1. Zr–Ni–Ta–P metallic glass (77 at.% Zr, 9 at.% Ni, 6 at.% Ta and 8 at.% P): r2SCAN (remark: a learned potential made the glass; not converged) thermopower at 300 K 2.6 μV/K
2. Ni–Mo–B metallic glass (56 at.% Ni, 21 at.% Mo and 23 at.% B): r2SCAN (remark: a learned potential made the glass; not converged) thermopower at 300 K 1.3 μV/K
3. calcium-aluminum-gallium metallic glass (60 at.% Ca, 30 at.% Al and 10 at.% Ga): r2SCAN (remark: a learned potential made the glass; not converged) thermopower at 300 K 3.4 μV/K